Simulation summary

| crystal | symmetry | system | method | remark | result |
|---|---|---|---|---|---|
| CuNi6O12 | No. 141 | - | r2SCAN meta-GGA | - | bulk modulus 133 GPa |
| Pd3ZnSb | No. 11 | - | r2SCAN meta-GGA | - | absorption of a small sphere in water (400 to 700 nm) 21 μm²/μm³; absorption of a small sphere in water (700 to 1350 nm) 6.0 μm²/μm³ |
| SrCuTeF | No. 129 | hole-type charge carriers | HSE06+SOC | - | highest power factor over relaxation time (with a coefficient of at least 100 microvolt per K, 600 K) 16 ×10¹⁰ W/(m K² s) |
| Rb2TeCl4Br2 | I4/mmm | +0.8% uniaxial strain along [110] | CHGNet 0.3.0 (machine-learned potential) | - | volume 34.3 Å³/atom |
| Mn2Ge | I4/mmm | (001) surface, 12.3 Å film | r2SCAN meta-GGA | - | largest spin moment on one atom 4.167 μB |
| Rb2Ba3Br8 | No. 12 | - | r²SCAN+rVV10 | - | calculated band gap 5.02 eV |
| BaPd3Ti4O12 | No. 197 | - | r2SCAN meta-GGA | - | magnetic moment 0.00 μB/atom |
| Ba2FeTiO6 | No. 156 | - | HSE06 hybrid DFT | - | calculated gap of one spin 2.65 eV |
| La6IrIn2 | No. 189 | - | r2SCAN meta-GGA | - | electrons per atom (filled shells, La 5d) 2.2; band centre from the Fermi level (filled shells, La 5d) -1.39 eV; electrons per atom (filled shells, La 4f) 0.1; band centre from the Fermi level (filled shells, La 4f) -1.24 eV; electrons per atom (filled shells, Ir 5d) 7.9; band centre from the Fermi level (filled shells, Ir 5d) -2.70 eV |
| Sn16.1In9.4Zr9.4O65.1 glass | - | - | r²SCAN+rVV10 | a learned potential made the glass; this method failed its lab check; its conductivities tend to be low | Allen-Feldman thermal conductivity (100 K) 0.445 W/(m K); Allen-Feldman thermal conductivity (150 K) 0.608 W/(m K); Allen-Feldman thermal conductivity (200 K) 0.723 W/(m K); Allen-Feldman thermal conductivity (250 K) 0.804 W/(m K); Allen-Feldman thermal conductivity (400 K) 0.930 W/(m K); Allen-Feldman thermal conductivity (500 K) 0.968 W/(m K) |
| Na6CrFeSi2C2O14 | No. 6 | - | r2SCAN meta-GGA | not the ground state | calculated band gap 1.43 eV |
| La3Co4Si4 | No. 71 | - | r2SCAN meta-GGA | - | plasma frequency 2.28 eV; rms Fermi velocity 2.32 ×10⁵ m/s; resistivity times mean free path 24.0 ×10⁻¹⁶ Ω m²; lowest plasma frequency 0.85 eV; highest plasma frequency 2.77 eV; resistivity times mean free path along best axis 16.6 ×10⁻¹⁶ Ω m² |